Computed values

1. Ti3VC4 (space group Pm-3m): DFT-PBEsol density of states within about 0.4 eV of the Fermi level 0.303 states/eV per atom, shear modulus (Hill average) 200.7 GPa, Young's modulus (Hill average) 486.2 GPa, highest zone-centre vibration of the computed cell 622.4 cm⁻¹, Poisson's ratio (Hill average) 0.211, longitudinal speed of sound in a polycrystal 10.21 km/s
2. gamma-Si3N4 (space group Fd-3m), (100) surface, ending in half a plane of Si over Si2N4: DFT (r2SCAN) outer atoms move out from slab middle (Si) 0.15 Å
3. TiMoVCrC2 (space group P4mm): DFT-PBEsol bulk modulus 266 GPa
4. MnZrF8 (space group Cmmm): DFT (r2SCAN) shear modulus 44 GPa, Young's modulus 105 GPa
5. CrFe2AlC (space group P4/mmm): DFT (r2SCAN) absorption of a small sphere in water (400 to 700 nm) 15 μm²/μm³, absorption of a small sphere in water (700 to 1350 nm) 5.5 μm²/μm³
6. Tl2BaCr2O8 (space group R-3m): r2SCAN shifted to the HSE06 gap refractive index at 589 nm (across c) 2.31, refractive index at 589 nm (along c) 2.27
7. TaWIrRh5 (space group Amm2): PET-OMat-S (machine-learned potential) lowest optical phonon at the zone centre (negative if imaginary) 90.75 cm⁻¹
8. Ta5Mo4Pd (space group P4/mmm): DFT (r2SCAN) states at the Fermi level 0.64 per eV per atom
9. YCuSb2 (space group P4/nmm), (100)-oriented surface, film thickness 6.4 Å: rev-vdW-DF2 computed band gap 0.00 eV
10. La2Zr2O5Se2 (space group I4/mmm), 300 K: DFT (r2SCAN) cubic forces at classical thermal displacements percent of harmonic 15, four phonon percent of heat carrying phonons scattering 8, tunnelling percent of conductivity 4
11. Na4CeNp3S8 (space group R-3m): r2SCAN shifted to the HSE06 gap computed onset above band gap 0.18 eV, onset of direct absorption at 10 per μm 2.02 eV, direct absorption at 589 nm 12 per μm, efficiency of an ideal solar cell 0.5 μm thick by direct absorption 27.3 %
12. PdNi2Sn4 (space group R-3m), pressure: 4 GPa: DFT (r2SCAN) (remark: without LO-TO splitting) highest zone-center phonon 230 cm⁻¹
13. KNaPrNbO5 (space group P4/nmm): DFT (r2SCAN) percent change of axes for 1 percent of volume (a) 0.25, percent change of axes for 1 percent of volume (c) 0.49
14. BaSrYTaO6 (space group Pc): DFT (r2SCAN) electronic permittivity by r2SCAN 4.16
15. RbCu2VTe4 (space group Ama2), temperature: 300, bands: hse06, carriers: electrons, doping: 19: r2SCAN's bands fitted to HSE06's (with spin-orbit coupling) band gap of the bands used, in HSE06 with spin-orbit coupling 1.15 eV
16. SrCaTc2O8 (space group I-4): DFT (r2SCAN) field gradient Vzz (Sr) -0.64 ×10²¹ V/m², field gradient's asymmetry (Sr) 0.00, quadrupole coupling size (Sr) 4.69 MHz, highest NQR line (Sr) 0.782 MHz, field gradient Vzz (Ca) -0.20 ×10²¹ V/m², field gradient's asymmetry (Ca) 0.00
17. Na2CdGeSe4 (space group I-4), neutral Na-on-Cd antisite, 32-atom cell, from the pure elements: DFT-PBEsol formation energy 0.61 eV
18. WFeCo (space group Imma): DFT (r2SCAN) colour CIELAB (L*) 80, colour CIELAB (a*) -1, colour CIELAB (b*) 1, colour CIELAB (C*) 2
19. V2NiSi2 (space group Immm): hybrid DFT (HSE06) lowest optical phonon at the zone centre (negative if imaginary) 17.09 cm⁻¹
20. SrLuAuS3 (space group Cmcm): MACE-MPA-0 (machine-learned potential) (remark: without LO-TO splitting) highest zone-center phonon 311 cm⁻¹
21. NaScAsPO7 (space group P1): BEEF-vdW electron effective mass 0.84 electron masses
22. cubic strontium hafnium oxide (space group Pm-3m): DFT (r2SCAN) mean Bader basin volume (Sr) 17.3 Å³, mean Bader basin volume (Hf) 9.5 Å³, mean Bader basin volume (O) 14.3 Å³
23. amorphous Hf0.75Sr0.19Al0.06O1.12N0.44: r2SCAN+rVV10 (remark: a learned potential made the glass) electronic dielectric constant 4.67, static dielectric constant 19.4
24. CoPt2Ni3Si6 (space group P4mm), +1% [110] uniaxial strain: SG4 reflectance at 589 nm 50.17 %, refractive index at 589 nm 3.489, extinction coefficient at 589 nm 2.803, refractive index at 193 nm 1.897, extinction coefficient at 193 nm 2.526
25. CuAu-ordered GaAs0.5P0.5, As_Ga: r2SCAN with HSE06 band edges (remark: further charges may be stable) emission width at 300 K (electron capture at charge +1) 0.25 eV
26. TlCaInCl6 (space group P-31c): r2SCAN+rVV10 shifted to the HSE06 gap refractive index at 589 nm (across c) 1.82, refractive index at 589 nm (along c) 1.81
27. PbAl2Si2O8 (space group C2/c): DFT (r2SCAN) distance to the next valence band 0.00 eV
28. Mn3Ni4Zn (space group R-3m): r2SCAN with spin–orbit coupling spin magnetisation 1.76 T
29. La8Co3Au2 (space group C2/m): DFT (r2SCAN) mean Bader charge (La) 1.03 e, mean Bader charge (Co) -1.58 e, mean Bader charge (Au) -1.74 e
30. V2CrZn (space group P4/mmm): DFT (r2SCAN) quadrupole coupling size (Cr) 10.3 MHz, highest NQR line (Cr) 5.16 MHz, field gradient Vzz (Zn) -1.25 ×10²¹ V/m², field gradient's asymmetry (Zn) 0.00, quadrupole coupling size (Zn) 3.70 MHz, highest NQR line (Zn) 1.11 MHz
31. AuI (space group P42/ncm): r2SCAN+rVV10 highest phonon frequency 200 cm-1, mean phonon frequency 80 cm-1, Debye temperature of the mean phonon frequency 154 K, widest phonon gap 18 cm-1, zero point energy 15.0 meV/atom, isochoric specific heat at 298 K 0.151 J/(g K)
32. Hf2FeCu3Al2 (space group P3m1): DFT (r2SCAN) formation energy -0.28 eV per atom